DFT results

At the PBE level, a neutral N monovacancy (next to 4 Sc and 2 Y) in Y3Sc4InN8 [#47] (32-atom simulation cell) shows a calculated widest gap near the Fermi level of 0.333 eV and a calculated gap between filled and empty levels of 0.000 eV.